First-principles data

[DFT-r2SCAN] AuZr (P4/nmm): unit cell volume = 79.68 Å³, number of formula units Z = 2, volume per atom = 19.92 Å³
[DFT-PBEsol] Cu₂GeS₃ (Imm2): unit cell volume (12 atoms) = 215.7 Å³, volume per atom = 17.97 Å³